DFT results

cubic barium dichloride (BaCl2) by PBEsol → linear CTE α_avg (300 K) 21.82 ppm/K, Grüneisen constant γ at room temperature 1.732, molar heat capacity at constant pressure and 300 K 74.94 J/(mol K), entropy (298.15 K) 122.01 J/(mol K) [experimental value: BaCl2 (Pnma): heat capacity 75.1 J/(mol K) (298.15 K), standard entropy 123.68 J/(mol K)]
rock-salt rubidium iodide (RbI) (space group Fm-3m, No. 225) by LDA → linear CTE α_avg (300 K) 32.52 ppm/K, Grüneisen constant γ at room temperature 1.569, molar heat capacity at constant pressure and 300 K 51.72 J/(mol K), entropy (298.15 K) 113.04 J/(mol K) [experimental value: linear thermal expansion coefficient 39.2 10⁻⁶/K (283 K), Grüneisen parameter 1.447 (rock salt, single crystal, 300 K), heat capacity 53.18 J/(mol K) (298 K), standard entropy 118.4 J/(mol K) (B1, 298.15 K)]
ZrTiC2 (space group P4/mmm) by PET-OMAD-S (machine-learned potential) → linear CTE α_avg (300 K) 8.097 ppm/K, Grüneisen constant γ at room temperature 2.016, molar heat capacity at constant pressure and 300 K 75.20 J/(mol K), entropy (298.15 K) 63.20 J/(mol K)
rock-salt lithium bromide (LiBr) by PBEsol → linear CTE α_avg (300 K) 43.88 ppm/K, Grüneisen constant γ at room temperature 1.928, molar heat capacity at constant pressure and 300 K 50.70 J/(mol K), entropy (298.15 K) 72.06 J/(mol K) [experimental value: linear thermal expansion coefficient 49.5 10⁻⁶/K (rocksalt, 293 K), Grüneisen parameter 1.88 (NaCl structure, 298 K, thermal expansion data), heat capacity 48.94 J/(mol K) (298.15 K), standard entropy 74.3 J/(mol K) (298 K)]